BaGaAlO4 [C2]; r²SCAN (remark: signs depend on the cell's orientation); Pockels tensor component r$_{63}$: 0.22 pm/V; Pockels tensor component r$_{12}$: -0.15 pm/V